Computed values

Within r2SCAN+rVV10, FeNbTe2 (Pmna) (remark: the magnetic order is undecided) is found to have a total spin moment of 2.07 μB/formula unit.
Ba2Zn (I4/mmm) was studied in r2SCAN, where its total spin moment equals 0.00 μB/formula unit.